formula	space group	method	spontaneous polarization [μC/cm²]
CdAg2GeS4	Pna21, #33	r²SCAN+rVV10, at 0 K, by one route	59.4
CaBrCl	Pbca, #61	r²SCAN+rVV10, at 0 K, by one route	0.0
Cd2BiHoO6	R3, #146	r²SCAN, at 0 K, by one route	47.6
MnCdLi2F6	R3, #146	r²SCAN+U, at 0 K, by one route	43.4
LaLi3As2	P-3m1, #164	r²SCAN+rVV10, at 0 K, by one route	0.0
Hg2PbI3Cl3	R3, #146	r²SCAN+rVV10, at 0 K, by one route	23.8
DyPb2SbO6	R3, #146	r²SCAN, at 0 K, by one route	48.4
LiGe2O6H3	Cm, #8	r²SCAN+rVV10, at 0 K, by one route	40.5
LiUSiO5	Pnma	r²SCAN, at 0 K, by one route	0.0